Computed values

r²SCAN+rVV10 gives ZnInAlTeSe3 in P1 a phonon entropy S$_{ph}$(50 K) of 39.2 J/(mol K), a phonon entropy S$_{ph}$(100 K) of 101.5 J/(mol K), a phonon entropy S$_{ph}$(200 K) of 196.0 J/(mol K), a phonon entropy S$_{ph}$(298 K) of 259.0 J/(mol K), a phonon entropy S$_{ph}$(600 K) of 377.3 J/(mol K) and a phonon entropy S$_{ph}$(1000 K) of 465.5 J/(mol K). r²SCAN+rVV10 gives ordered Mg$_{0.5}$Cd$_{0.5}$Te in No. 122 a phonon entropy S$_{ph}$(50 K) of 17.4 J/(mol K), a phonon entropy S$_{ph}$(100 K) of 38.0 J/(mol K), a phonon entropy S$_{ph}$(200 K) of 66.6 J/(mol K), a phonon entropy S$_{ph}$(298 K) of 85.4 J/(mol K), a phonon entropy S$_{ph}$(600 K) of 119.4 J/(mol K) and a phonon entropy S$_{ph}$(1000 K) of 144.6 J/(mol K).